DFT results

Within r²SCAN, Co₄Mn₃NiB₄ (Amm2, #38) (remark: doubtful) is found to have a density of 7.729 g/cm³, a mean distance to the nearest neighbour of 2.109 Å, a lattice constant a of 4.198 Å, a lattice constant b of 7.252 Å, a lattice constant c of 7.093 Å and a mean distance from Ni to its 15 nearest neighbours of 2.494 Å.

Within PBEsol+DMFT, CoTe (I4/m, #87) is found to have a largest lasting moment of a d shell in the paramagnet of 0.270 μB, a largest instantaneous moment of a d shell of 1.407 μB and a mass enhancement of the quasiparticles of 1.571.